First-principles data

cubic HoTe(100) grown on hexagonal CdS(10-10) by r2SCAN+rVV10 → shortest film–substrate distance 2.64 Å, interface dipole potential step ΔV -1.49 eV